DFT (PBEsol) predicts that SmAsO4 [I41/a] has a volumetric mass density of 6.586 g cm⁻³, a mean nearest-neighbour distance of 1.825 Å, a cell length a of 5.081 Å, a c-axis lattice parameter of 11.30 Å and a mean Sm-site bond distance (CN = 8) of 2.412 Å.
r2SCAN+D4+SOC gives HgSiF6 [R-3] an enthalpy of formation of -2.8 eV per atom.
r2SCAN+rVV10 with HSE06 band edges predicts that P6/mmm TaB2(0001)/I-42d ZnSiAs2(101) (remark: this method failed a lab check: a barrier's change between two metals on one substrate) has a ΦBn of 1.24 eV and a ΦBp of 0.456 eV.
r2SCAN+rVV10 gives the R-3m SnSb2Te4(0001)/C2/c Ta2O5(100) interface a work of separation (WoS) of 0.29 J/m^2, a shortest interfacial contact distance of 3.12 Å and an interfacial dipole energy of -0.09 eV.
r2SCAN+rVV10 gives C16H13NO3S [P-1] a hole effective mass along a direction 6° from [1−11] of 2.6 mₑ, a hole effective mass along a direction 20° from [1−1−1] of 4.9 mₑ and a hole effective mass along a direction 17° from [110] of 9.5 mₑ.
hybrid DFT (HSE06) gives Ca4TeS3 [Pm-3m] a theoretical smallest direct band-gap energy Eg,dir of 3.03 eV.
hybrid DFT (HSE06) predicts that CdFe2I6Cl2 [P-3] has a max abs(m) in Fe atomic spheres of 3.77 μ_B, a max abs(m) in Cl atomic spheres of 0.19 μ_B and a max abs(m) in I atomic spheres of 0.10 μ_B.
DFT (r2SCAN) gives MgZr4N5 [R-3m] a polarised reflectance contrast ΔR at 633 nm of 1 points, an average interband ε2 from 800 to 2500 nm of 25.3, an average 700–1350 nm optical absorption per particle volume for a small spherical nanoparticle in water of 2.61 μm² per μm³ and an average 400–700 nm optical absorption per particle volume for a small spherical nanoparticle in water of 43.9 μm² per μm³.
r2SCAN+rVV10 gives the P6/mmm TaB2(10-11)/P-4m2 AlInAs2(100) [zincblende (110)] interface (remark: this method failed a lab check: work of separation) a work of separation (WoS) of 1.34 J/m^2.
DFT (PBEsol) predicts that LaCu2Si [R-3m] (on the lattice of LaNi2Si) has a lowest optical phonon frequency at Γ (imaginary shown as negative) of 124.2 cm^-1.
DFT (PBEsol) predicts that Ba2YMn3O7 [Pmmm] has a volumetric mass density of 6.28 g cm⁻³ and a density of states at the Fermi level of 0.18 per eV per atom.
DFT (r2SCAN) gives the Cu 2p core level of stannite Cu2ZnGeSe4 [I-42m] (reference: copper, in space group 225) a VBM-referenced binding energy (BE) of 932.24 eV, a XPS binding energy shift of -0.46 eV, an initial-state CLS of -1.14 eV and a screening contribution to ΔEB of 0.69 eV.
r2SCAN with spin–orbit coupling predicts that NaAg2IrCl6 [R-3] has a spin splitting of the valence band of 0.00 meV, a coefficient α of the SOC-induced valence-band spin splitting of 0.00 eV Å, a spin-splitting energy ΔE (CB) of 0.00 meV and a k-linear conduction-band spin-splitting coefficient of 0.00 eV Å.
DFT (r2SCAN) predicts that a La3AgGeS7(10-10) slab [P6_3] (top layer a half-occupied layer of Ag, then S) has an isotropic part of the surface stress tensor (positive for tension) of 1.0 N/m.
DFT (r2SCAN) gives a Gd12CuIn3O24(2-1-13) slab [R-3] (remark: may be polar) a surface energy of 1.3 J/m^2.
DFT (r2SCAN) predicts that Ba4Au3 [C2/m] has a shear modulus of 8.7 GPa, an elastic modulus of 22.8 GPa, a Poisson coefficient of 0.32, a volumetric mass density of 6.38 g cm⁻³, a bulk modulus (K) of 20.9 GPa and a universal anisotropic index of 0.26.
GW (G0W0@r2SCAN) predicts that BaMgH4 [Cmcm] has a theoretical energy band gap of 4.3 eV.
hybrid DFT (HSE06) gives MgC2 [P4_2/mnm] (ε_biax = +1.5% in the (110) plane, all other strains zero) a theoretical energy band gap of 3.9 eV.
hybrid DFT (HSE06) predicts that La substituting for W in WAlO4 [Cmmm] (1 in 4) (remark: doubtful: the average over energy may be far from the value at the Fermi level itself, and can even change the other way) has an electronic density of states near the Fermi level (within about 0.4 eV) of 0.116 states/eV per atom.
DFT (r2SCAN) predicts that β-B6O has an αe of 0.125, a polaronic binding energy of a conduction electron of 15 meV, an electron-polaron mass m_pol of 0.36 mₑ, a Fröhlich coupling constant α for holes of 0.183, a hole-polaron binding energy Eb of 23 meV and a polaron effective mass mp* (holes) of 0.64 mₑ.
DFT (r2SCAN) predicts that Mn replacing Rh in CaRhN [P4_2/mmc] (1/8 substitution) has an electronic density of states near the Fermi level (within about 0.4 eV) of 0.350 states/eV per atom, a degree of spin polarisation around EF of 1.17 %, a net spin magnetic moment per cell of 2.762 μ_B and a maximum site-projected spin moment of 3.206 μ_B.
r2SCAN+rVV10 gives I4/mmm Bi2O2Se(103) on R-3m NaInSe2(10-14) a work of separation (WoS) of 0.82 J/m^2, a shortest interfacial contact distance of 2.23 Å and an interfacial dipole energy of 0.01 eV.
r2SCAN+rVV10 with HSE06 band edges gives P4_2/mnm TiO2(110) covered by P-3m1 MgAl2C2(0001) a valence-band edge of MgAl2C2 above that of TiO2 of 2.93 eV and a conduction-band edge of MgAl2C2 above that of TiO2 of 2.08 eV.
DFT (r2SCAN) predicts that Ac2BrF5 [Immm] has an Ac–F nearest-neighbor distance of 2.35 Å and a Br–F nearest-neighbor distance of 3.42 Å.
r2SCAN+rVV10 predicts that LiPaCl6 [C2/m] has a m*h (∥ [10−1]) of 1.6 mₑ, a m*h (∥ [101]) of 4.1 mₑ and a m*h,b of 7.7 mₑ.
r2SCAN shifted to the HSE06 gap predicts that BaZnO2 [R-3m] has an index of refraction at 589 nm for light polarized perpendicular to the c-axis of 1.74 and a RI at 589 nm (along c) of 1.90.
DD-RSH-CAM predicts that Te replacing Sb in Rb2Sb2Se3S [P1] (Wyckoff site 1a, x = 0.57, y = 0.44, z = 0.99) has a (+/−) CTL above the VBM of 1.48 eV and a (+/−) CTL below the CBM of 1.18 eV.
r2SCAN+rVV10 gives Fr2NaTlCl6 [Fm-3m] a Tl–Cl nearest-neighbor distance of 2.59 Å, a Na–Cl nearest-neighbor distance of 2.73 Å and a Fr–Cl nearest-neighbor distance of 3.76 Å.
DFT (r2SCAN) predicts that BaAg2BSe4 [I-42m] has an electron occupation of the 4d subshell per silver atom of 9.8, a centroid of the occupied Ag 4d PDOS (EF = 0) of -3.87 eV, an electron occupation of the 5p subshell per barium atom of 6.0, a centroid of the occupied Ba 5p PDOS (EF = 0) of -12.63 eV, an electron occupation of the 2p subshell per boron atom of 2.3 and an electron occupation of the 4p subshell per selenium atom of 4.7.
DFT (r2SCAN) gives MgPd3Au12 [P4/mmm] an optical absorption per unit volume of a small spherical particle in water between 400 and 700 nm of 24 μm²/μm³ and an optical absorption per unit volume of a small spherical particle in water between 700 and 1350 nm of 4.1 μm²/μm³.
DFT (r2SCAN) gives ScHfZnGa [P4mm] an average volume per atom of 18 Å^3/atom.
DFT (r2SCAN) predicts that BiNi2SnO6 [R3] has a N(EF) with SOC of 0.06 per eV per atom.